First-principles data

We ran r²SCAN on NaTl2GdF6 (#87) and found that its energy above hull is 58 meV/atom, its cohesive energy is 4.52 eV/atom, its density is 6.70 g/cm³ and its formation energy with spin-orbit coupling is -3.030 eV/atom.

When NiPt3O6 (#65) is calculated with r²SCAN+U, the elastic constant (C11) is 368 GPa, the elastic constant (C12) is 164 GPa, the elastic constant (C13) is 132 GPa, the elastic constant (C22) is 369 GPa, the elastic constant (C23) is 156 GPa and the elastic constant (C33) is 365 GPa.

We ran r²SCAN on MgPdSn2 (#11) and found that its interband ε2 (3 eV) is 13 and its interband ε2 (5 eV) is 6.4.

When Sr2Pt4AgSb3 (P-4m2) (-4.5% uniaxial strain along [001]) is calculated with GGA-PBEsol, the density of states within about 0.2 eV of the Fermi level is 0.383 states/eV per atom and the uniaxial stress, positive in tension is -2.827 GPa.

When Ti6In2O (#225) is calculated with GGA-PBEsol, the bulk modulus is 138 GPa.

We ran r²SCAN+rVV10 shifted to the HSE06 gap on P2Se7 (P-1) and found that its computed onset above band gap is 0.14 eV, its onset of direct absorption at 10 per μm is 2.15 eV, its direct absorption at 589 nm is 8.0 per μm and its efficiency of an ideal solar cell 0.5 μm thick by direct absorption is 23.2 %.

When K5IO6 (#12) is calculated with r²SCAN, the mean Bader basin volume (K) is 20.0 Å³, the mean Bader basin volume (I) is 8.9 Å³ and the mean Bader basin volume (O) is 16.3 Å³.

When CaNiIr (#74) is calculated with r²SCAN, the magnetisation is 0.051 T and the spin polarisation at Fermi level is 7 %.

When interstitial O in Ba2ZnO3 (C2/c) is calculated with r²SCAN with HSE06 band edges (remark: further charges may be stable), the transition level above valence band (0/-1) is 2.10 eV, the transition level below conduction band (0/-1) is 2.31 eV, the transition level above valence band (-1/-2) is 2.21 eV and the transition level below conduction band (-1/-2) is 2.19 eV.

We ran HLE17 on ErOF (P4/nmm) and found that its largest spin moment on one atom is 2.625 μB.

When B4NAsSb2 (#38) is calculated with vdW-DF2, the density of states within about 0.2 eV of the Fermi level is 0.102 states/eV per atom.

When SrTaCu2As3 (#62) is calculated with r²SCAN, the formation energy is -0.54 eV per atom.